Formula	Space group	Functional	Result
tetragonal VS2	No. 136	HSE06	unit cell volume (6 atoms) 101.3 Å³
β-PtO2	Pnnm	HSE06	unit cell volume 63.36 Å³; number of atoms in the cell 6
orthorhombic Cr2O	No. 21	r²SCAN	unit cell volume 71.34 Å³; number of formula units Z 2; volume per atom 11.89 Å³
trigonal BaLa	No. 164	PET-OMat-S (machine-learned potential)	unit cell volume 190.8 Å³; number of atoms in the cell 4
antiperovskite Lu3InN	Pm-3m	r²SCAN	unit cell volume 101.8 Å³; number of atoms in the cell 5
tetragonal BaMoO4	-	HSE06	unit cell volume 404.4 Å³; number of formula units Z 4; volume per atom 16.85 Å³
rhombohedral RbGaC2O6	No. 148	PBEsol	unit cell volume (hexagonal axes, Z = 3) 379.6 Å³; volume per atom 12.65 Å³
trigonal V2STe3	No. 164	optPBE-vdW	unit cell volume 296.1 Å³; number of formula units Z 2